First-principles data

Formula, Space group, Method, Peak figure of merit with electrons at 600 K for the lattice scaled from 300 K
AlCdSbS, R3m, "derived from AMSET without the carriers' screening of phonons (r2SCAN's bands fitted to HSE06's, with spin-orbit coupling), and from the phonons' Boltzmann equation (r2SCAN+rVV10)", 0.078